Compound; Symmetry; Case; Functional; Cleaving energy [J m⁻²]
3R-MoS2; R3m; sheet, 1 layer; rev-vdW-DF2; 0.4
ordered NiSe0.5Te0.5; No. 99; nanosheet, thickness of 3 layers; PBE+D3(BJ); 1.0
1T-hafnium disulfide; -; nanosheet, thickness of 5 layers; PBE+D3(BJ); 0.4
InN2P; No. 156; nanosheet, thickness of 2 layers; PBE+D3(BJ); 0.4
BiSbSe2Te; No. 160; nanosheet, 1-layer; r²SCAN+D3(BJ); 0.3
ordered AlTe0.5Se0.5; No. 160; nanosheet, thickness of 2 layers; PET-OMAD-S+D3(BJ) (machine-learned potential); 0.4
MoSeTe; Cm; sheet, 2 layers; r²SCAN+rVV10; 0.4
BP; P63/mmc; sheet, 2 layers; LDA; 0.2
CdCl2-type cadmium bromide; -; nanosheet, thickness of 3 layers; PBE+D3; 0.2
ordered Hf0.5Zr0.5S2; No. 12; nanosheet, 1-layer; PBE+D3(BJ); 0.4
GaSSeTl; No. 156; nanosheet, thickness of 3 layers; SevenNet-0+D3(BJ) (machine-learned potential); 0.4
boron nitride (BN); No. 187; nanosheet, thickness of 2 layers; rev-vdW-DF2; 0.4
ordered AlSe0.5S0.5; No. 160; nanosheet, thickness of 3 layers; PBE+D3(BJ); 0.3
alpha-germanium selenide; -; nanosheet, thickness of 3 layers; LDA; 0.5
1T-tin diselenide; No. 164; nanosheet, 1-layer; MACE-MPA-0+D3(BJ) (machine-learned potential); 0.4
graphite (carbon); No. 194; nanosheet, thickness of 2 layers; rVV10; 0.5